Computed values

formula, space group, functional, calculated minimum direct band gap (G0W0+SOC) [eV], calculated energy of the minimum direct gap above E_g in G₀W₀ with SO coupling [eV]
Y2Ge2O7, P41212, G0W0@r2SCAN (with r2SCAN's spin-orbit coupling added), 6.70, 0.00
Ba2WO5, P1, G0W0@r2SCAN (with r2SCAN's spin-orbit coupling added), 5.49, 0.15